First-principles data

| crystal | symmetry | functional | result |
|---|---|---|---|
| Cs2SnP2Se6 | P21/c | rev-vdW-DF2 | conventional cell volume 1441 Å³; number of formula units Z 4; volume per atom 32.75 Å³ |
| tetragonal ordered Hf$_{0.25}$Ti$_{0.75}$N | P4/mmm | PET-OMAD-S (machine-learned potential) | conventional cell volume 79.33 Å³; number of atoms in the cell 8 |
| BaCaZr2O6 | I4mm | DFT (r2SCAN) | conventional cell volume 291.8 Å³; number of formula units Z 2 |
| monoclinic GaWCl$_{6}$ | P2$_{1}$/m | r2SCAN+U+rVV10 | conventional cell volume (16 atoms) 444.0 Å³ |
| triclinic Al$_{2}$In$_{4}$SbAs$_{4}$P | P1 | SevenNet-0 (machine-learned potential) | conventional cell volume (Z = 1) 334.4 Å³ |
| tetragonal Sr$_{4}$Ni$_{2}$Pt$_{6}$Si$_{7}$Ge | I-42m | hybrid DFT (HSE06) | conventional cell volume 717.7 Å³; number of formula units Z 2 |
| WTaSTe3 | Pm | WC | conventional cell volume (12 atoms) 285.9 Å³ |
| K2Be5C3N8 | P1 | r2SCAN+rVV10 | conventional cell volume (Z = 1) 244.1 Å³; volume per atom 13.56 Å³ |
| Y4AgAuZn2 | Pmm2 | SOGGA | conventional cell volume 176.2 Å³; number of atoms in the cell 8 |
| tetragonal Zn$_{3}$MnVN$_{4}$ | P-4 | DFT (r2SCAN) | conventional cell volume 849.6 Å³; number of formula units Z 8 |
| cubic La$_{2}$MnTiS$_{6}$ | Fm-3m | MACE-MPA-0 (machine-learned potential) | conventional cell volume (Z = 4) 842.1 Å³ |
| cubic LaTiO$_{3}$ | Pm-3m | SevenNet-l3i5 (machine-learned potential) | conventional cell volume (Z = 1) 62.01 Å³ |
| cubic TiRh$_{7}$ | Fm-3m | DFT (r2SCAN) | conventional cell volume 442.2 Å³; number of formula units Z 4 |
| tetragonal MnFe$_{2}$Cd | P4/mmm | HISS | conventional cell volume 65.05 Å³; number of formula units Z 1 |
| monoclinic Cu$_{5}$MnO$_{4}$ | C2/m | r2SCAN+U | conventional cell volume 1786 Å³; number of atoms in the cell 160 |
| orthorhombic KCuS | Pnma | r2SCAN+rVV10 | conventional cell volume (12 atoms) 343.2 Å³ |